Q: What does HSE06 give for monoclinic KSePS (Cc)?
A: The cell volume V (Z = 4) is 485.9 Å³.

Task: estimate the PET-OMAD-S (machine-learned potential) result for Zr2MoGe6 (C222).
Answer: cell volume V 299.0 Å³ and number of formula units Z 2

Q: What does RPBE give for B2 HfRu?
A: The cell volume V is 34.90 Å³ and the number of atoms in the cell is 2.

Q: What does LDA give for β-cristobalite silica (I-42d)?
A: The cell volume V (Z = 4) is 156.4 Å³.

Task: estimate the r²SCAN result for Ni6ZnIn (P4/mmm).
Answer: cell volume V (8 atoms) 94.72 Å³

Q: What does r2SCAN+D4 give for C3H6Te (P21/c)?
A: The cell volume V is 452.1 Å³, the number of atoms in the cell is 40 and the volume per atom is 11.30 Å³.

Task: estimate the r²SCAN result for tetragonal Ti4TaRh3 (P4/mmm).
Answer: cell volume V 123.0 Å³, number of formula units Z 1 and volume per atom 15.37 Å³

Q: What does SCAN give for tetragonal SrPbHf2O6 (P4/mmm)?
A: The cell volume V (Z = 1) is 137.7 Å³.

Q: What does r2SCAN+rVV10 give for Sc2PbTiO6 (R3)?
A: The cell volume V (hexagonal axes) is 370.1 Å³ and the number of atoms in the cell is 30.

Q: What does HSE06 give for cubic Cs6OTe2 (Fm-3m)?
A: The cell volume V is 1579 Å³ and the number of atoms in the cell is 36.

Task: estimate the HSE06 result for orthorhombic AgZn2GaS4 (Aem2).
Answer: cell volume V (Z = 4) 666.7 Å³

Q: What does EAM (force field) give for C15 ZrCo2 (Fd-3m)?
A: The cell volume V (24 atoms) is 333.0 Å³.

Task: estimate the HSE06 result for cubic Sc4C3 (I-43d).
Answer: cell volume V (28 atoms) 372.7 Å³

Q: What does HSE06 give for ZrNb2W3 (P4/mmm)?
A: The cell volume V is 103.9 Å³, the number of formula units Z is 1 and the volume per atom is 17.32 Å³.

Task: estimate the PBE result for trigonal Mg2SSe (P3m1).
Answer: cell volume V 99.61 Å³ and number of formula units Z 1

Task: estimate the r²SCAN result for tetragonal MoCuAl2 (P4/mmm).
Answer: cell volume V (Z = 1) 55.79 Å³

Q: What does MACE-MPA-0 (machine-learned potential) give for tetragonal HfMn2Cu3 (P4/mmm)?
A: The cell volume V (6 atoms) is 87.65 Å³.

Task: estimate the GFN1-xTB (tight binding) result for monoclinic In2Ga2AlP5 (Cm).
Answer: cell volume V 468.4 Å³, number of formula units Z 2 and volume per atom 23.42 Å³

Task: estimate the PBE result for tetragonal Sc2NiSb2 (I-42d).
Answer: cell volume V 440.4 Å³ and number of atoms in the cell 20

Task: estimate the optB88-vdW result for InBr2Cl (C2).
Answer: cell volume V 466.1 Å³ and number of atoms in the cell 16

Q: What does PBEsol give for GdCoPbSi2 (Fmm2)?
A: The cell volume V is 367.9 Å³, the number of formula units Z is 4 and the volume per atom is 18.40 Å³.

Q: What does SevenNet-0 (machine-learned potential) give for cubic Be3HgTe4 (P-43m)?
A: The cell volume V is 204.4 Å³ and the number of formula units Z is 1.

Task: estimate the SevenNet-0 (machine-learned potential) result for orthorhombic La3Co (Pnma).
Answer: cell volume V (Z = 4) 479.5 Å³

Task: estimate the PET-OMAD-S (machine-learned potential) result for trigonal Al3N2As (P3m1).
Answer: cell volume V 82.57 Å³, number of atoms in the cell 6 and volume per atom 13.76 Å³